DFT results

Compound	Symmetry	Theory	Result
Cu₂PdPt	Fm-3m	PET-OMat-S (machine-learned potential)	unit-cell volume 218.7 Å³; number of formula units Z 4
Cu₂In₂TiZn₂Zr	P-4m2	LDA	unit-cell volume 123.8 Å³; number of formula units Z 1; volume per atom 15.48 Å³
Rh2CrSb	I4/mmm	PBE	unit-cell volume (Z = 2) 123.4 Å³; volume per atom 15.42 Å³
Al₆InO₁₂Y	P1	PBE	unit-cell volume 222.0 Å³; number of formula units Z 1; volume per atom 11.10 Å³
CGeSn	I4₁md	HSE12	unit-cell volume (Z = 4) 217.1 Å³; volume per atom 18.09 Å³
Mg₂S₃Sn	P3m1	r2SCAN	unit-cell volume (Z = 1) 154.3 Å³; volume per atom 25.71 Å³
Al₂CuRu	P4/mmm	PET-OMat-S (machine-learned potential)	unit-cell volume (Z = 1) 53.68 Å³
Al₃CuLa	Fmm2	HSE06	unit-cell volume (Z = 4) 393.6 Å³
Ag₂Ga₂NiTe₅	C2	HSE06	unit-cell volume (Z = 2) 600.0 Å³
Cl₆KPuSr	P-31c	r²SCAN+rVV10	unit-cell volume (Z = 2) 587.0 Å³
KO₃W	Pm-3m	r2SCAN	unit-cell volume (5 atoms) 60.40 Å³; volume per atom 12.08 Å³
K₂NbS₆Ta	Fm-3m	SevenNet-0 (machine-learned potential)	unit-cell volume 911.1 Å³; number of formula units Z 4
Fe₃LuScV	Cmc2₁	r2SCAN	unit-cell volume 384.2 Å³; number of atoms in the cell 24; volume per atom 16.01 Å³
GeInSe₃	R-3	vdW-DF3-opt2	unit-cell volume (hexagonal axes) 765.9 Å³; number of formula units Z 6
GeO₄Sn	Cmmm	r2SCAN	unit-cell volume (12 atoms) 128.0 Å³; volume per atom 10.67 Å³
As₂Pd₂Sr	I4/mmm	PBEsol	unit-cell volume 194.4 Å³; number of atoms in the cell 10; volume per atom 19.44 Å³
Cd₄MgTe₆Zn	Cm	PET-MAD-S 1.6+D3(BJ) (machine-learned potential)	unit-cell volume 794.0 Å³; number of atoms in the cell 24
MnZn	Pm-3m	PET-OMat-S (machine-learned potential)	unit-cell volume 27.23 Å³; number of formula units Z 1
BaAl2Si2	Pnma	r2SCAN	unit-cell volume (20 atoms) 468.6 Å³
TiCuAl2	R3m	EAM (force field)	unit-cell volume (hexagonal axes, 12 atoms) 191.1 Å³
BiNaO₆Sn₂	Cmm2	BLYP	unit-cell volume 289.1 Å³; number of atoms in the cell 20
cubic tantalum carbide	-	LDA	unit-cell volume 85.82 Å³; number of atoms in the cell 8
Cu₂MgNi	I4/mmm	r2SCAN	unit-cell volume (8 atoms) 99.76 Å³; volume per atom 12.47 Å³
Y2TiO5	C2/m	r2SCAN	unit-cell volume 417.0 Å³; number of atoms in the cell 32; volume per atom 13.03 Å³